We ran r²SCAN+U on Fe3Ba2O8 (space group P-1) and found that its elastic shear modulus is 37.7 GPa, its Young's modulus is 99.3 GPa, its lateral contraction ratio ν is 0.32, its calculated density is 5.18 g/cm^3, its K is 87.2 GPa and its universal anisotropic index is 1.5.
We ran r2SCAN meta-GGA on antiperovskite BiCa3N (space group Pm-3m) and found that its elastic shear modulus is 52 GPa and its Young's modulus is 120 GPa.
When Cu5Pd5B2 (space group F-43m) is calculated with r2SCAN meta-GGA, the elastic shear modulus is 60.4 GPa, the Young's modulus is 164 GPa, the lateral contraction ratio ν is 0.36, the calculated density is 9.95 g/cm^3, the K is 189 GPa and the universal anisotropic index is 0.04.
We ran r2SCAN meta-GGA on Co2AlSi2 (space group P-3m1) and found that its elastic shear modulus is 113 GPa, its Young's modulus is 285 GPa, its lateral contraction ratio ν is 0.26, its calculated density is 5.55 g/cm^3, its K is 195 GPa and its universal anisotropic index is 0.21.